Calculated properties

crystal & symmetry & functional & result \\
\hline
LuU4O4S5 & I4/mmm, tetragonal & DFT (r2SCAN) & electrons per atom (filled shells, Lu 5d) 1.5; band centre from the Fermi level (filled shells, Lu 5d) -4.17 eV; electrons per atom (filled shells, Lu 4f) 14; band centre from the Fermi level (filled shells, Lu 4f) -5.76 eV; electrons per atom (filled shells, U 6d) 1.5; band centre from the Fermi level (filled shells, U 6d) -5.20 eV \\
C12H10Dy2O16 & P-1 & r2SCAN+rVV10 & electrons per atom (filled shells, O 2p) 4.8; band centre from the valence band top (filled shells, O 2p) -3.34 eV \\